Computed values

Ce2NSCl2 [Pmc21] was studied in r2SCAN+rVV10, where its total magnetic moment per atom equals 0.17 Bohr magnetons per atom.

AlGaCu2Te4 [I-4] was studied in HSE06, where its total magnetic moment per atom equals 0.00 Bohr magnetons per atom.

Within r2SCAN+rVV10, UBi3Rb3S8 [R-3m] is found to have a total magnetic moment per atom of 0.00 Bohr magnetons per atom.

AlAgCo2 [P-6m2] was studied in LDA, where its total magnetic moment per atom equals 0.62 Bohr magnetons per atom.